Q: What does DFT-r2SCAN give for orthorhombic SrGeOS2 in #19 (temperature: 600 K)?
A: The a-axis lattice thermal conductivity is 1.1 W/mK, the κL,b is 0.72 W/mK and the phonon thermal conductivity parallel to c is 0.66 W/mK.

Task: estimate the r2SCAN+rVV10 result for 1T-platinum disulphide.
Answer: calculated E_gap 0.78 eV
In experiments on it, the band gap is 0.95 eV (layer-type structure).

Task: estimate the r2SCAN+rVV10 result for orthorhombic Rb3AlAs2 in #72.
Answer: size of the As NMR quadrupolar coupling CQ 74.8 MHz and position of the highest-frequency peak in the arsenic NQR spectrum 37.4 MHz

Task: estimate the DFT-PBEsol result for Be3ZnTe3S in R3m.
Answer: crystallographic density Dx 4.942 g/cm3, mean NN distance 2.296 Å, a-axis lattice constant 7.830 Å, unit-cell edge length c 9.631 Å, average distance d_avg from Te to the 4 nearest atoms 2.466 Å and average distance d_avg from S to the 4 nearest atoms 2.228 Å

Task: estimate the AK13 result for cubic carbon bisulfide in #205 (+0.8% biaxial strain parallel to (001)).
Answer: calculated E_gap 3.87 eV

Task: estimate the DFT-r2SCAN result for Rh3Si in Pnma.
Answer: absorptive part of the interband relative permittivity at 3 eV 18 and absorptive part of the interband relative permittivity at 5 eV 7.5

Q: What does SOGGA give for a Sc_In center (site 1 of 2) in rhombohedral In3Te4 in #166 (8.33% Sc substitution)?
A: The density of states within about 0.4 eV of the Fermi energy is 0.302 states/eV per atom.

Task: estimate the DFT-r2SCAN result for hexagonal Hf4ZnN2S in #187.
Answer: a-axis lattice constant 3.271 Å, unit-cell edge length c 12.84 Å, crystallographic density Dx 11.71 g/cm3 and mean NN distance 2.367 Å

Task: estimate the DFT-r2SCAN result for C40 chromium disilicide in #180.
Answer: crystallographic density Dx 5.17 g/cm3 and cohesive energy (E_coh) 4.52 eV atom⁻¹
Measurements on it find a density of 4.93 g/cm³ (298 K, experimental, not X-ray density).

Task: estimate the r2SCAN+rVV10 with HSE06 band edges result for a V_In center in orthorhombic AgIn2SbTe2 in #36 (remark: further charges may be stable).
Answer: charge-state transition level (0/−) referenced to the VBM 0.07 eV, charge-state transition level (0/−) under the CBM 0.40 eV, charge-state transition level (−/2−) referenced to the VBM 0.26 eV and charge-state transition level (−/2−) under the CBM 0.21 eV

Q: What does DFT-r2SCAN give for orthorhombic BaB2S6 in #64 (temperature: 600 K)?
A: The a-axis lattice thermal conductivity is 1.4 W/mK, the κL,b is 1.2 W/mK and the phonon thermal conductivity parallel to c is 0.41 W/mK.

Q: What does DFT-r2SCAN give for the 99Ru Mössbauer spectrum of tetragonal SrRuGa in #129?
A: The δIS (Ru, rel. to Ru metal) is -0.55 mm/s, the quadrupole coupling eQV_zz at the Ru site is 0.67 mm/s, the zz component of the Ru electric-field-gradient tensor in its principal axis system is 8.71 ×10²¹ V/m² and the η of the EFG at Ru is 0.00.